First-principles data

crystal; space group; case; functional; remark; result
Ho2CdGe2; P4/mbm; (110) slab, outermost layer a half-occupied layer of Cd, subsurface Ho; r²SCAN; -; surface energy per unit area 1.25 J m-2
I4mm BaSrTi2O6(110) [perovskite (100)] on I-42m Ag2ZnSnS4(001); -; -; r2SCAN+rVV10 with HSE06 band edges; -; "hole barrier from BaSrTi2O6 into Ag2ZnSnS4 -1.61 eV; electron barrier from Ag2ZnSnS4 into BaSrTi2O6 0.37 eV"
Ca6Sb3P; P21/c; -; r2SCAN+rVV10 shifted to the HSE06 gap; -; "calculated excess of the optical onset over the energy gap 0.37 eV; lowest photon energy with direct absorption coefficient α_dir ≥ 10 μm⁻¹ 2.11 eV; direct absorption coefficient at 589 nm 9.2 per μm; ideal solar cell efficiency for a 0.5 μm thick absorber with direct absorption only 20.5 %"
MgWNi6; P4/mmm; -; r²SCAN; -; "Fermi-level DOS including spin-orbit effects 0.20 per eV per atom; spin-orbit-corrected cohesive energy E_coh 4.68 eV/atom"
In4Ga3P7; R3m; Ge substituting for P (site 7 of 7), 1 in 21; PET-OMat-S (machine-learned potential); -; ΔE_sub 1.41 eV
Zr4C3P; R-3m; -; r²SCAN; -; bulk elastic modulus 201 GPa
Mg4HfZn5; P4/mmm; -; r²SCAN; -; "Fermi-level DOS including spin-orbit effects 0.30 per eV per atom; spin-orbit-corrected cohesive energy E_coh 2.13 eV/atom"
LiLu(CN2)2; Pbcn; -; HSE; -; calculated E_gap 4.91 eV
CaIr2Ge2; I4/mmm; -; r²SCAN; -; "root-mean-square displacement of Ca along one axis at 298 K 0.090 Å; root-mean-square displacement of Ir along one axis at 298 K 0.066 Å; root-mean-square displacement of Ge along one axis at 298 K 0.069 Å"
RhPtZnSn; Pmmm; -; PET-MAD-S 1.6 (machine-learned potential); -; lowest Γ-point phonon frequency excluding acoustic modes (imaginary reported as negative) 78.22 1/cm
face-centered cubic Au(111)/cubic Cu3VS4(110); -; -; r2SCAN+rVV10; this method failed a lab check: work of separation; interfacial work of separation 1.02 J m-2
BaPtZn3; Imma; Pt 4f level, reference: platinum, in space group 225; r²SCAN; -; "XPS binding energy referenced to EF 71.91 eV; shift in binding energy 0.84 eV; core-level shift in the initial-state approximation 0.23 eV; screening correction to the initial-state core-level shift 0.61 eV"
BeSiAsP; Cc; self-trapped hole (STH); r²SCAN; no self-trapped carrier was found; energy gain upon self-trapping 0.00 eV
orthorhombic perovskite SrSnO3; Pnma; -; an optimally tuned hybrid (PBE-based, with a spin-orbit correction); -; calculated lowest direct band gap minus fundamental band gap from the optimally tuned hybrid 0.04 eV
Ca2PtZn2; C2/m; -; r²SCAN; -; "Fermi-level DOS including spin-orbit effects 0.54 per eV per atom; spin-orbit-corrected cohesive energy E_coh 3.05 eV/atom"
Sc2AsSe; Pmmn; -; OFR2; -; average DOS within approximately ±0.2 eV of the Fermi level 0.364 states/eV per atom
CaY2CSb; P4/mmm; -; r²SCAN; -; "absorptive part of the interband relative permittivity at 0.5 eV 20; absorptive part of the interband relative permittivity at 0.75 eV 10; absorptive part of the interband relative permittivity at 1 eV 10; absorptive part of the interband relative permittivity at 1.25 eV 11; absorptive part of the interband relative permittivity at 1.5 eV 8.5; absorptive part of the interband relative permittivity at 2 eV 7.3"
Hf2CoB2; P4/mbm; -; r²SCAN; -; density of states at the Fermi level 0.31 per eV per atom
Ca2CuAlO5; Ima2; -; r²SCAN; -; bulk elastic modulus 141 GPa
TiPt; Cmcm; -; r²SCAN; -; density of states at the Fermi level 0.25 per eV per atom
SrLaAgTe2Se; Cmcm; -; r2SCAN+rVV10 and r2SCAN; -; ⟨ħω_LO⟩ 20 meV
ScAl2CON; R-3m; at T = 600 K; r²SCAN; -; "heat-carrier mean free path (median) 27 nm; median heat-carrier speed 5.3 km/s; κ-weighted median phonon relaxation time 4.7 ps"
Pt2CdZn; P4/mmm; -; r²SCAN; -; bulk elastic modulus 176 GPa
CuAu(101)/La2SiO5(−101); -; -; r2SCAN+rVV10; this method failed a lab check: a work of adhesion's change between two substrates; "interfacial work of separation 0.850 J m-2; work of adhesion (capped at twice the metal surface energy) 0.850 J m-2; equilibrium wetting angle θeq 113 deg"